DFT results

Y4Sb3O (P4/nmm) was studied in DFT (PBEsol), where its unit cell volume (16 atoms) equals 399.7 Å³.
Zr<sub>2</sub>Ti<sub>3</sub>CuSb<sub>3</sub> (P6<sub>3</sub>/mcm, hexagonal) was studied in r2SCAN+rVV10, where its unit cell volume equals 337.9 Å³ and its number of formula units Z equals 2.
silver aluminum ditelluride (P-4m2, tetragonal) was studied in PET-OMat-S (machine-learned potential), where its unit cell volume (Z = 1) equals 125.9 Å³.
Ti2Au2CuZnAl2 (P-4m2) was studied in PET-MAD-S 1.6 (machine-learned potential), where its unit cell volume (Z = 1) equals 122.8 Å³.
Within DFT (PBEsol), TaMoN<sub>2</sub> (P-6, hexagonal) is found to have a unit cell volume (12 atoms) of 131.6 Å³.
MgCdO<sub>2</sub> (R-3m, rhombohedral) was studied in HSEsol, where its unit cell volume (hexagonal axes) equals 130.6 Å³, its number of formula units Z equals 3 and its volume per atom equals 10.88 Å³.
PbCd2Se2S (Cm) was studied in rev-vdW-DF2, where its unit cell volume equals 377.2 Å³ and its number of atoms in the cell equals 12.
Within r2SCAN meta-GGA, Zr<sub>3</sub>InH (Pm-3m, cubic) is found to have a unit cell volume of 90.05 Å³ and a number of formula units Z of 1.
PtAu<sub>2</sub>Al (I-4m2, tetragonal) was studied in AM05, where its unit cell volume equals 124.9 Å³, its number of formula units Z equals 2 and its volume per atom equals 15.61 Å³.
baria (I4<sub>1</sub>md, tetragonal) was studied in r2SCAN meta-GGA, where its unit cell volume (8 atoms) equals 162.8 Å³.
Within DFT (PBEsol), epsilon-Ag<sub>3</sub>Sn (Pmmn, orthorhombic) is found to have a unit cell volume (8 atoms) of 145.3 Å³ and a volume per atom of 18.16 Å³.
Sr<sub>3</sub>SbBr<sub>3</sub> (Pm-3m, cubic) was studied in PET-MAD-S 1.6 (machine-learned potential), where its unit cell volume (7 atoms) equals 264.1 Å³.
SrAgIn (C2/m, monoclinic) was studied in HISS, where its unit cell volume equals 340.4 Å³ and its number of formula units Z equals 4.
Zr<sub>4</sub>Rh<sub>4</sub>Bi<sub>3</sub>Sb (P-43m, cubic) was studied in optB88-vdW, where its unit cell volume equals 263.7 Å³ and its number of atoms in the cell equals 12.
ordered In<sub>0.5</sub>Al<sub>0.5</sub>P<sub>0.75</sub>As<sub>0.25</sub> (Cm, monoclinic) was studied in GFN1-xTB (tight binding), where its unit cell volume (16 atoms) equals 378.4 Å³.
Within PET-MAD-S 1.6 (machine-learned potential), SnSi7C8 (P3m1) is found to have a unit cell volume of 177.0 Å³, a number of atoms in the cell of 16 and a volume per atom of 11.06 Å³.